Computed values

DD-PBE0+SOC gives WBi₂O₆ (#41) (under an applied pressure of 2 GPa) a computed band gap of 3.3 eV. r²SCAN with HSE06 band edges gives lanthanum substituting for mercury in ZnHgS₂ (#8) (2a site (0.24, 0, 0.73), most favorable growth conditions for the defect) a formation energy with Fermi level at valence band top (charge +1) of 0.32 eV and a formation energy with Fermi level at valence band top (charge 0) of 1.83 eV.